[r²SCAN+rVV10] TaVCSe2 in P3m1, no. 156: energy above the convex hull = 71 meV/atom, atomization energy per atom = 6.10 eV atom⁻¹, Fermi-level density of states = 0.19 per eV per atom, bare Sommerfeld coefficient = 2.25 mJ/(mol K²), calculated density = 8.26 g/cm³, ΔEf with SOC = -0.820 eV atom⁻¹
[r2SCAN meta-GGA] Sc2MoRh5B2 in P4/mbm, no. 127: energy above the convex hull = 103 meV/atom, atomization energy per atom = 6.01 eV atom⁻¹, Fermi-level density of states = 0.62 per eV per atom, bare Sommerfeld coefficient = 14.7 mJ/(mol K²), calculated density = 8.85 g/cm³
[r²SCAN+rVV10] Sr2Pd2Bi in C2/c, no. 15: energy above the convex hull = 71 meV/atom, atomization energy per atom = 3.83 eV atom⁻¹, Fermi-level density of states = 0.43 per eV per atom, bare Sommerfeld coefficient = 5.05 mJ/(mol K²), calculated density = 7.74 g/cm³, ΔEf with SOC = -0.744 eV atom⁻¹
[r2SCAN meta-GGA] Au2GeSb in Pmmn: energy above the convex hull = 112 meV/atom, atomization energy per atom = 3.24 eV atom⁻¹, Fermi-level density of states = 0.40 per eV per atom, bare Sommerfeld coefficient = 3.80 mJ/(mol K²), calculated density = 11.25 g/cm³, ΔEf with SOC = 0.068 eV atom⁻¹
[r²SCAN+rVV10] In2Bi3 in P1: energy above the convex hull = 114 meV/atom, atomization energy per atom = 2.50 eV atom⁻¹, Fermi-level density of states = 0.48 per eV per atom, bare Sommerfeld coefficient = 5.65 mJ/(mol K²), calculated density = 9.04 g/cm³, ΔEf with SOC = 0.058 eV atom⁻¹
[r2SCAN meta-GGA] VMn2Zn in P4/mmm, no. 123: energy above the convex hull = 0.0 meV/atom, atomization energy per atom = 3.40 eV atom⁻¹, Fermi-level density of states = 0.22 per eV per atom, bare Sommerfeld coefficient = 2.12 mJ/(mol K²), calculated density = 6.68 g/cm³
[r2SCAN meta-GGA] NbMnNi2 in P4/mmm: energy above the convex hull = 101 meV/atom, atomization energy per atom = 4.90 eV atom⁻¹, Fermi-level density of states = 0.42 per eV per atom, bare Sommerfeld coefficient = 3.92 mJ/(mol K²), calculated density = 8.71 g/cm³
[r²SCAN+rVV10] Y4CBrCl4 in C2/m, no. 12: energy above the convex hull = 11 meV/atom, atomization energy per atom = 5.16 eV atom⁻¹, Fermi-level density of states = 0.40 per eV per atom, bare Sommerfeld coefficient = 9.4 mJ/(mol K²), calculated density = 4.11 g/cm³